Crystal, Space group, Functional, Magnetization M [μB/atom]
trigonal AgBr6MnRu, No. 149, r²SCAN+U+rVV10, 0.00